Simulation summary

- Mg2Si [Fm-3m], +1.5% uniaxial strain along [001]: DFT (PBE) energy relative to the unstrained cell 1.613 meV/atom, uniaxial stress, positive in tension 1.599 GPa
- In6P5Sb [Cm], +1% uniaxial strain along [100]: PET-OMAD-S (machine-learned potential) energy relative to the unstrained cell 0.431 meV/atom, uniaxial stress, positive in tension 0.526 GPa
- La2FeAlO6 [R-3, #148], (0001)-plane biaxial strain: +1.5%: CHGNet 0.3.0 (machine-learned potential) (remark: not the ground state) energy relative to the unstrained cell 4.420 meV/atom, mean in-plane stress, positive in tension 4.129 GPa
- zinc monoxide [F-43m, #216], +1% [001] uniaxial strain: PET-MAD-S 1.6+D3(BJ) (machine-learned potential) energy relative to the unstrained cell 0.155 meV/atom, uniaxial stress, positive in tension 0.472 GPa
- anatase TiO2 [I41/amd], +1% biaxial strain in the (001) plane: GFN1-xTB (tight binding) energy relative to the unstrained cell 1.324 meV/atom, mean in-plane stress, positive in tension 2.093 GPa
- IrAl3 [P63/mmc, #194], (0001)-plane biaxial strain: -1.5%: SevenNet-l3i5 (machine-learned potential) energy relative to the unstrained cell 7.042 meV/atom, mean in-plane stress, positive in tension -4.904 GPa
- Pt2Ga3 [P-3m1, #164], (0001)-plane biaxial strain: +1.5%: PET-MAD-S 1.6 (machine-learned potential) energy relative to the unstrained cell 3.842 meV/atom, mean in-plane stress, positive in tension 2.473 GPa
- δ-titanium(III) nitride, +2.4% [001] uniaxial strain: GFN1-xTB (tight binding) energy relative to the unstrained cell 4.660 meV/atom, uniaxial stress, positive in tension 5.851 GPa
- Zn2PBr, ultrathin sheet, uniaxially strained by -1.5% along a shortest lattice vector: DFT (PBEsol) energy relative to the unstrained cell 1.470 meV/atom, uniaxial stress, positive in tension -0.834 N/m
- Bi6Te5Se [P3m1, #156], -3% (0001) biaxial strain, out-of-plane dimension fixed: PBE+D3(BJ) energy relative to the unstrained cell 19.84 meV/atom, mean in-plane stress, positive in tension -3.446 GPa
- antifluorite Li2Se [Fm-3m], -2% biaxial strain in the (111) plane: PBE+D3(BJ) energy relative to the unstrained cell 4.047 meV/atom, mean in-plane stress, positive in tension -1.998 GPa
- CuAu-ordered InGaP2 [P-4m2], +3% biaxial strain in the (001) plane, other dimensions held: LAK energy relative to the unstrained cell 19.54 meV/atom, mean in-plane stress, positive in tension 4.238 GPa